DFT results

β-TeO$_{3}$ ((11-20)-plane biaxial strain: -3%) was studied in G0W0+BSE, where its refractive index at 589 nm with excitons equals 2.054.
Within HSE06+BSE, monoclinic HfSn$_{3}$O$_{8}$ in #3 is found to have a refractive index at 589 nm with excitons of 2.094.